Calculations on Co7Ge4 (P-6m2) with AM05 (remark: other calculations of this phase find no net moment) yield a total magnetization per formula unit of 2.07 Bohr magnetons.
With HSEsol, we obtain for Ga2GeS (I-42d) a magnetic moment of 0.00 μB/formula unit.
Calculations on eskolaite (Cr2O3) with PBE+U yield a total spin moment of 0.00 μB per formula unit.
With r2SCAN+rVV10, we obtain for NiHfS3 (Pnma) a total magnetic moment of 0.00 μB per formula unit.
Calculations on Ge2MnTe4 (C2/m) with r2SCAN (remark: another spin order may be lower) yield a total spin moment per formula unit of 3.74 μB.
Calculations on Th3P4-type Pa3As4 with r2SCAN yield a magnetic moment of 2.87 μB/formula unit.
Calculations on Fe2Co3Ni2 (R3m) with PBEsol (remark: another spin order may be lower) yield a total moment μ_tot of 10.92 μB per formula unit.
With r2SCAN, we obtain for CoRh4Ge2 (R-3m) a net magnetic moment of 0.00 μB per formula unit.